Computed values

| compound | space group | functional | result |
|---|---|---|---|
| AsNb$_{3}$P$_{3}$Ta | Pmm2 | GGA-PBEsol | unit cell volume 127.4 Å³; number of formula units Z 1 |
| Au$_{2}$BaGe$_{2}$Y | P$\bar{3}$m1 | r²SCAN | unit cell volume 145.9 Å³; number of atoms in the cell 6 |
| silver tin diselenide (AgSnSe$_{2}$) | I4$_{1}$/amd | r2SCAN+rVV10 | unit cell volume (Z = 4) 363.8 Å³ |
| B$_{6}$Hf$_{4}$In$_{2}$N$_{2}$PbTi$_{3}$ | R$\bar{3}$m | r²SCAN | unit cell volume (hexagonal axes, Z = 6) 1449 Å³ |
| La$_{2}$NiRh | P2$_{1}$/m | r²SCAN | unit cell volume (Z = 2) 185.7 Å³ |
| CNbSe$_{2}$Ta | P3m1 | HSE06+D3(BJ) | unit cell volume 80.39 Å³; number of atoms in the cell 5 |
| HfN$_{8}$Sn$_{3}$Zr$_{2}$ | C2/m | GGA-PBE | unit cell volume 388.2 Å³; number of atoms in the cell 28 |
| Ag2Ba9As2S7 | R-3m | GGA-PBE | unit cell volume (hexagonal axes) 1909 Å³; number of formula units Z 3 |
| PdRuSi$_{2}$ | P2$_{1}$ | SevenNet-l3i5 (machine-learned potential) | unit cell volume 108.4 Å³; number of formula units Z 2 |
| Cu$_{11}$Mn$_{13}$O$_{32}$ | C2/m | r2SCAN+U | unit cell volume 1155 Å³; number of atoms in the cell 112 |
| IrAsSe | Pca21 | r2SCAN+rVV10 | unit cell volume (Z = 12) 633.6 Å³ |
| BaGa$_{2}$Se$_{4}$ | I422 | r2SCAN+rVV10 | unit cell volume 399.1 Å³; number of atoms in the cell 14 |